Calculated properties

Formula; Space group; Method; Unit-cell volume [Å³]; Number of formula units Z
PbGa2Se2Te2; Cccm; HISS; 822.6; 4
Mg4Se3Te; Cm, No. 8; MACE-MPA-0+D3(BJ) (machine-learned potential); 442.6; 2